orthorhombic NaNiO6V2 (Immm) by r²SCAN => average volume per atom 9.6 Å³ per atom